DFT results

- Mn2Ni3Zn (P4/mmm): DFT-r2SCAN site moments (Mn) 3.72 μB
- K4CaCe3S8 (R-3m): r2SCAN+rVV10 site moments (Ce) 0.71 μB
- Na2TlCdF8 (Pmmm): DFT-r2SCAN site moments (Cd) 0.09 μB
- MoNi12Sn3 (P4/mmm): DFT-r2SCAN site moments (Mo) 0.26 μB
- Na3LiU2S6 (C2/m): DFT-r2SCAN site moments (U) 1.93 μB
- Ba8AuZn2 (C2/m): DFT-r2SCAN site moments (Zn) -0.12 μB
- Rb2AgPuCl6 (I4/m): r2SCAN+U site moments (Pu) 4.71 μB
- Eu2(CN2)F2 (P-3m1): DFT-r2SCAN site moments (Eu) 6.74 μB